Simulation summary

| crystal | space group | system | method | remark | result |
|---|---|---|---|---|---|
| YPt₂In₅ | Immm, orthorhombic | - | DFT (r2SCAN) | - | elastic modulus c11 129 GPa; elastic modulus c12 71.7 GPa; elastic modulus c13 65.3 GPa; elastic modulus c22 149 GPa; elastic modulus c23 78.3 GPa; elastic modulus c33 154 GPa |
| Ag₂Sn | I4/mmm, tetragonal | - | DFT (r2SCAN) | - | formation energy per atom 0.1 eV atom⁻¹ |
| La₂Hf₂O₇ | Cmc2₁, orthorhombic | p-type carriers | HSE06 with spin–orbit coupling | The holes are so heavy that they may hop rather than move in bands, which the calculation assumes | thermopower at 600 K for a doping level of 1e+18 cm⁻³ 799 μV/K; thermopower at 600 K for a doping level of 1e+19 cm⁻³ 600 μV/K; thermopower at 600 K for a doping level of 1e+20 cm⁻³ 403 μV/K; thermopower at 600 K for a doping level of 1e+21 cm⁻³ 210 μV/K |
| Hg₃Te₂I₂ | I2₁3, cubic | - | WC | doubtful: it includes the strain energy of another functional's geometry | formation energy per atom -0.3 eV atom⁻¹ |
| TaNb | Fd-3m | - | GW (G0W0@PBE) | - | electronic density of states near the Fermi level (within about 0.2 eV) 1.424 states/eV per atom; mean Fermi speed 5.454 10⁵ m/s |
| HoPtAs | P63/mmc | - | DFT (r2SCAN) | - | median phonon energy weighted by contribution to the resistivity at 77 K 8.0 meV |
| GaSe | P-6m2 | holes | r2SCAN with spin–orbit coupling | - | thermopower at 300 K for a doping level of 1e+18 cm⁻³ 432 μV/K; thermopower at 300 K for a doping level of 1e+19 cm⁻³ 239 μV/K; thermopower at 300 K for a doping level of 1e+20 cm⁻³ 85 μV/K |
| Zr₂S | P3̄m1, trigonal | - | hybrid DFT (HSE06) | - | mean atomic volume 20 Å³/atom |
| La₃AcO₄Cl₄ | Pmm2, orthorhombic | - | an estimate of Ce³⁺'s light (r2SCAN+U ΔSCF and a learned potential's force constants, scaled to measurement) | - | estimated Ce³⁺ 5d–4f photoluminescence (PL) energy 3.19 eV |
| bixbyite-type Tl₂O₃ | - | - | DFT (r2SCAN) | - | real part of the dielectric function at 633 nm 6.1; imaginary part of the dielectric function at 633 nm 3.0 |
| orthorhombic TbCoO₃ | - | - | r2SCAN+U | - | % change in a per 1% change in cell volume 0.40; per cent change in b-axis length for a unit-cell volume change of 1 per cent 0.29; axial strain ε_c (%) at a volume strain of 1% 0.31 |
| BaMgPtO₃ | C2/m, monoclinic | - | DFT-PBEsol | - | min. optical phonon freq. at Γ (imag. as negative) 48.74 1/cm |